formula & symmetry & functional & result \\
\hline
KSrRhCl6 & P-31c & r2SCAN+rVV10 & first-neighbor distance r(Rh–Cl) 2.36 angstrom; first-neighbor distance r(Sr–Cl) 2.89 angstrom; first-neighbor distance r(K–Cl) 3.06 angstrom \\
Pd$_{13}$V$_{2}$ & P-1 & r2SCAN & first-neighbor distance r(V–Pd) 2.65 angstrom; shortest Pd–Pd bond length 2.68 angstrom \\
Tl3Mg2USe6 & C2/m & r2SCAN+rVV10 & first-neighbor distance r(U–Se) 2.76 angstrom; first-neighbor distance r(Mg–Se) 2.77 angstrom; first-neighbor distance r(Tl–Se) 3.26 angstrom \\
PrNa$_{2}$KCl$_{6}$ & R3 & r2SCAN+rVV10 & first-neighbor distance r(Na–Cl) 2.72 angstrom; first-neighbor distance r(Pr–Cl) 2.77 angstrom; first-neighbor distance r(K–Cl) 3.03 angstrom \\